LiInO2 [Cmmm]
functional: SevenNet-l3i5 (machine-learned potential)
conventional cell volume (Z = 4): 222.1 Å³

BaNiP2O7 [P-1]
functional: PBE+U
unit cell volume (22 atoms): 297.0 Å³

CSe2 [Pnma]
functional: r2SCAN+D3(BJ)
volume of the conventional unit cell: 350.7 Å³
number of atoms in the cell: 12
volume per atom: 29.22 Å³

BeCd2STe2 [Cm]
functional: PBEsol
unit cell volume (12 atoms): 317.3 Å³

TaRhCo2 [P4/mmm]
functional: PET-OMat-S (machine-learned potential)
unit-cell volume: 51.97 Å³
number of atoms in the cell: 4

magnesium lanthanum indium nitride (MgLa2InN) [P4/mmm]
functional: r2SCAN
volume of the unit cell: 120.2 Å³
number of formula units Z: 1

Zr2Ir2SbAs [P-4m2]
functional: r2SCAN
conventional cell volume (6 atoms): 121.0 Å³

Ti-Cu-Ag compound Ti2CuAg3 [P-6m2]
functional: PBEsol
volume of the conventional unit cell: 93.43 Å³
number of formula units Z: 1

Ba2NpMoO6 [I4/m]
functional: r2SCAN+U
unit cell volume (Z = 2): 304.8 Å³

Na2CdGe2S6 [Cc]
functional: AM05
unit cell volume (44 atoms): 1089 Å³

ReIrPt2 [P63/mmc]
functional: r2SCAN
unit-cell volume: 118.4 Å³
number of atoms in the cell: 8

La2Cd4Zn2GaSn [C222]
functional: HSE06
unit cell volume (Z = 2): 480.2 Å³
volume per atom: 24.01 Å³

Zr-Cd compound ZrCd3 [Pm-3m]
functional: r2SCAN
cell volume (4 atoms): 83.95 Å³

molybdenum iron silicide (Mo12FeSi3) [Pmmm]
functional: r2SCAN
conventional cell volume: 234.1 Å³
number of atoms in the cell: 16

strontium platinum carbide (Sr3PtC2) [R3m]
functional: r2SCAN
cell volume V (hexagonal axes, 18 atoms): 449.6 Å³
volume per atom: 24.98 Å³

Ni-Cu-Sn compound Ni3Cu3Sn2 [R-3m]
functional: PET-OMat-S (machine-learned potential)
unit cell volume (hexagonal axes, Z = 3): 326.7 Å³